Simulation summary

According to r²SCAN+U+rVV10, K3TiBr6 [P2_1/c, #14] has a unit cell volume (Z = 2) of 646.4 Å³.
At the r²SCAN+rVV10 level, LiSrP3O9 [P-1, #2] shows a unit cell volume of 341.0 Å³ and a number of formula units Z of 2.